{"formula": "orthorhombic NiCoU", "sg": "Imma, orthorhombic", "xc": "r²SCAN, Reuss's bound at 300 K", "Reuss bulk modulus KR at 300 K (r2SCAN) [GPa]": 130.8}